Simulation summary

Calculations on Nb2Te5 (Cmcm) with r2SCAN+rVV10 yield a cell volume V of 803.6 Å³ and a number of atoms in the cell of 28.
With SevenNet-l3i5 (machine-learned potential), we obtain for Ta2NbVO10 (Pm) a volume of the conventional unit cell (Z = 1) of 194.7 Å³.
With r2SCAN+SOC, we obtain for L12 triuranium silicide a unit cell volume of 77.02 Å³ and a number of formula units Z of 1.
With vdW-DF-cx, we obtain for SiO2 (P-3m1) a unit cell volume of 29.01 Å³ and a number of atoms in the cell of 3.
With PBEsol, we obtain for Hf2TiGa2 (P4/mbm) a conventional cell volume (Z = 2) of 179.1 Å³.
With PBE, we obtain for RbW2O6 (Fd-3m) a cell volume V of 1129 Å³ and a number of formula units Z of 8.
Calculations on Y3GaO (Pm-3m) with PBEsol yield a conventional cell volume (Z = 1) of 99.97 Å³ and a volume per atom of 19.99 Å³.
With PBEsol, we obtain for KSeO4 (P-1) a unit-cell volume (12 atoms) of 210.2 Å³ and a volume per atom of 17.51 Å³.
Calculations on MoRu6Al5 (Immm) with PET-OMAD-S (machine-learned potential) yield a cell volume V (Z = 2) of 320.9 Å³ and a volume per atom of 13.37 Å³.
Calculations on VNb2Mo5 (I4/mmm) with PBEsol yield a unit cell volume (16 atoms) of 247.8 Å³.
With r2SCAN+U, we obtain for CuCrO4 (copper(II) chromate) (C2/c) a volume of the unit cell (24 atoms) of 347.5 Å³ and a volume per atom of 14.48 Å³.
With r2SCAN+rVV10, we obtain for Hg3CdSn4(BO3)8 (R-3) a unit cell volume (hexagonal axes, 120 atoms) of 1301 Å³.
Calculations on CaNb3O6 (P6322) with r2SCAN yield a volume of the conventional unit cell of 268.6 Å³, a number of formula units Z of 2 and a volume per atom of 13.43 Å³.
With PBEsol, we obtain for MgCu (P4mm) a conventional cell volume (6 atoms) of 92.74 Å³.
With r2SCAN, we obtain for AgInF4 (R-3m) a volume of the conventional unit cell (hexagonal axes, 18 atoms) of 244.8 Å³.
Calculations on Pt2NiCuAl6 (P3m1) with MACE-MPA-0 (machine-learned potential) yield a cell volume V (10 atoms) of 152.9 Å³ and a volume per atom of 15.29 Å³.
Calculations on EuCu16Cd7Sn8Te24S8 (Cm) with r2SCAN+rVV10 yield a unit cell volume (128 atoms) of 3519 Å³.
Calculations on Co2BeB2 (P4/mbm) with r2SCAN yield a unit cell volume (Z = 2) of 76.90 Å³.
Calculations on Cu2ScAlSe4 (I-42m) with vdW-DF3-opt1 yield a volume of the unit cell (16 atoms) of 360.3 Å³.
Calculations on IrPt6Ag3 (P3m1) with HSE12 yield a unit-cell volume (10 atoms) of 155.5 Å³ and a volume per atom of 15.55 Å³.
Calculations on InGa7P8 (P3m1) with LDA yield a unit cell volume of 323.7 Å³ and a number of formula units Z of 1.
Calculations on ZnCdSi2Bi4 (I-4) with SevenNet-0 (machine-learned potential) yield a cell volume V (16 atoms) of 530.9 Å³.
With PBEsol, we obtain for Pd6AuZn (Fm-3m) a conventional cell volume of 469.1 Å³ and a number of formula units Z of 4.
Calculations on CdPt5P (P4/mmm) with vdW-DF-C09 yield a unit-cell volume (Z = 1) of 109.4 Å³.